First-principles data

Q: What does DFT-PBEsol give for chalcopyrite AgGaSe2 in I-42d?
A: The unit-cell volume is 391.3 Å³ and the number of formula units Z is 4.

Q: What does DFT (LDA) give for Ti4CuAgAl6 in C2/m?
A: The unit cell volume is 356.9 Å³ and the number of atoms in the cell is 24.

Task: estimate the r2SCAN+rVV10 result for Rb2CuBrCl3 in Aea2.
Answer: cell volume V 798.3 Å³, number of atoms in the cell 28 and volume per atom 28.51 Å³

Task: estimate the r2SCAN+U result for F₆NiTc in No. 163.
Answer: unit cell volume 191.5 Å³ and number of formula units Z 2

Task: estimate the hybrid DFT (HSE06) result for LiZn2GaSe4 in I-42m.
Answer: unit cell volume 371.0 Å³, number of formula units Z 2 and volume per atom 23.19 Å³

Q: What does PET-OMAD-S (machine-learned potential) give for NaLiAg6I8 in F-43m?
A: The volume of the conventional unit cell is 2215 Å³ and the number of formula units Z is 4.

Task: estimate the DFT (r2SCAN) result for Cd3BeS4 in R-3m.
Answer: unit cell volume (hexagonal axes, 24 atoms) 440.4 Å³

Q: What does MACE-MPA-0 (machine-learned potential) give for AlBiO3 in P-3m1?
A: The cell volume is 135.4 Å³ and the number of formula units Z is 2.

Q: What does r2SCAN+U give for NaCa2Fe2O5 in C2?
A: The cell volume V is 464.8 Å³ and the number of atoms in the cell is 40.

Q: What does DFT (r2SCAN) give for orthorhombic Ba₂O₄Si in No. 62?
A: The volume of the conventional unit cell is 447.7 Å³ and the number of atoms in the cell is 28.

Q: What does SevenNet-l3i5 (machine-learned potential) give for LaYCN2O2 in P3m1?
A: The unit cell volume is 108.7 Å³, the number of atoms in the cell is 7 and the volume per atom is 15.53 Å³.

Q: What does DFT (r2SCAN) give for Nb₅S₂ in No. 139?
A: The volume of the unit cell (Z = 2) is 245.5 Å³.

Task: estimate the hybrid DFT (HSE06) result for Mo7Si16AsO48 in P1.
Answer: conventional cell volume 866.9 Å³ and number of atoms in the cell 72

Task: estimate the vdW-DF3-opt1 result for AgAlSe₂ in No. 84.
Answer: unit-cell volume (8 atoms) 221.4 Å³

Q: What does PBE+U give for CoCu₂NiO₄ in No. 15?
A: The cell volume (Z = 4) is 321.6 Å³.

Q: What does PBE0 give for CuInMg₂S₄ in No. 121?
A: The volume of the unit cell is 353.7 Å³ and the number of formula units Z is 2.

Task: estimate the hybrid DFT (HSE06) result for CaO₃Ti in No. 148.
Answer: conventional cell volume (hexagonal axes, Z = 6) 361.7 Å³ and volume per atom 12.06 Å³

Q: What does r2SCAN+rVV10 give for Ba₈Bi₄O₂₄Pb₃Pt in No. 148?
A: The conventional cell volume (hexagonal axes, Z = 3) is 1879 Å³.

Q: What does DFT (r2SCAN) give for D019 Fe₃Ga in No. 194?
A: The unit cell volume (Z = 2) is 97.60 Å³.

Task: estimate the DFT (r2SCAN) result for tetragonal Pt₂Si.
Answer: unit cell volume 93.00 Å³, number of formula units Z 2 and volume per atom 15.50 Å³

Task: estimate the DFT (r2SCAN) result for BiCa₂O₆Pb in No. 146.
Answer: unit-cell volume (hexagonal axes) 440.3 Å³, number of formula units Z 3 and volume per atom 14.68 Å³

Q: What does PET-OMAD-S (machine-learned potential) give for CaIn₂Zn₂ in No. 69?
A: The volume of the conventional unit cell (Z = 4) is 435.1 Å³ and the volume per atom is 21.76 Å³.

Q: What does SevenNet-l3i5 (machine-learned potential) give for KHgBiF6 in P-6?
A: The volume of the conventional unit cell is 133.4 Å³, the number of atoms in the cell is 9 and the volume per atom is 14.82 Å³.

Task: estimate the DFT (r2SCAN) result for Mg₂SrY in No. 123.
Answer: conventional cell volume 127.8 Å³ and number of formula units Z 1